YGa2AlAs4 (I-42m, No. 121)
functional: HSE06 hybrid DFT
remark: doubtful
hole effective mass (harmonic mean over directions): 0.527 m₀

Ba3SeO6 (R-3, No. 148)
functional: DFT (PBEsol)
remark: doubtful
hole effective mass (harmonic mean over directions): 3.652 m₀

LuInV2O8 (I-4m2)
functional: MS-B86bl
hole effective mass (harmonic mean over directions): 5.131 m₀

CdMg3SeTe3 (Amm2, No. 38)
functional: PBEsol+D3(BJ)
hole effective mass (harmonic mean over directions): 0.388 m₀
arithmetic mean of the Voigt and Reuss shear moduli: 11.94 GPa
E_VRH: 32.79 GPa
Poisson's ratio from the Hill-averaged bulk and shear moduli: 0.373
longitudinal acoustic velocity (polycrystalline average): 3.665 km/s

TlCdAsCl6 (P312)
functional: DFT-LDA
hole effective mass (harmonic mean over directions): 1.632 m₀

C4H9PO4Se (Pc, No. 7)
functional: r²SCAN+D3(BJ)
hole effective mass (harmonic mean over directions): 1.474 m₀

TlGaF6 (R-3, No. 148)
functional: SCAN
remark: doubtful
hole effective mass (harmonic mean over directions): 2.823 m₀

InGa2Al2As5 (R3m, No. 160)
functional: DFT (PBEsol)
hole effective mass (harmonic mean over directions): 0.119 m₀
arithmetic mean of the Voigt and Reuss shear moduli: 37.35 GPa
E_VRH: 94.46 GPa
elastic stiffness c11: 122.5 GPa
elastic stiffness c12: 41.20 GPa

SrAgTeCl (P4/nmm, No. 129)
functional: PBEsol+D3(BJ)
hole effective mass (harmonic mean over directions): 0.463 m₀

Cs2ZnSi (Cmcm, No. 63), under biaxial strain of -2% in the (001) plane
functional: DFT (PBEsol)
hole effective mass (harmonic mean over directions): 0.411 m₀
strain energy per atom: 2.630 meV/atom
average in-plane stress (tensile positive): -0.612 GPa

MgCd2Zn2O5 (P1, No. 1), under biaxial strain of -3% in the (001) plane
functional: DFT (PBEsol)
remark: doubtful: it relaxed to a cell whose proportions differ from the given one's by over 8%
hole effective mass (harmonic mean over directions): 0.324 m₀
strain energy per atom: 6.663 meV/atom
average in-plane stress (tensile positive): -2.690 GPa

Mg2Zn3S2Te3 (R3m, No. 160)
functional: r2SCAN meta-GGA
hole effective mass (harmonic mean over directions): 0.330 m₀

Ba2ZnWO6 (Fm-3m)
functional: r2SCAN meta-GGA
remark: doubtful
hole effective mass (harmonic mean over directions): 0.863 m₀

Ag4Ge2S4TeSe (Cm)
functional: DFT (PBEsol)
remark: doubtful
hole effective mass (harmonic mean over directions): 0.157 m₀

ordered Ga0.4Al0.6P (R3m, No. 160)
functional: DFT-LDA
hole effective mass (harmonic mean over directions): 0.264 m₀

Rb2Cs2ThO4 (C2/m, No. 12)
functional: AM05
remark: doubtful
hole effective mass (harmonic mean over directions): 2.340 m₀

ScAgS2O8 (C2/m, No. 12)
functional: DFT (PBEsol)
remark: doubtful
hole effective mass (harmonic mean over directions): 2.654 m₀

BaSrPtO3 (C2/m, No. 12)
functional: r2SCAN meta-GGA
hole effective mass (harmonic mean over directions): 1.674 m₀

LiTiRuP (F-43m, No. 216)
functional: AM05
hole effective mass (harmonic mean over directions): 0.811 m₀

Ba3SrGe2Te8 (Pm)
functional: r2SCAN meta-GGA
hole effective mass (harmonic mean over directions): 0.372 m₀

In2Ga3P4As (Cm, No. 8), at 6 GPa
functional: DFT (PBEsol)
hole effective mass (harmonic mean over directions): 0.196 m₀

Be3Zn4S5Se2 (R3m, No. 160), [1-100], [0001] shear strain component = +2.25%
functional: DFT (PBEsol)
hole effective mass (harmonic mean over directions): 0.476 m₀
strain energy per atom: 0.985 meV/atom
tangential stress: 0.786 GPa

BaTiO3 (Amm2)
functional: MS2
remark: doubtful
hole effective mass (harmonic mean over directions): 1.163 m₀

KCN (R3m, No. 160), at 20 GPa
functional: TPSS
hole effective mass (harmonic mean over directions): 2.725 m₀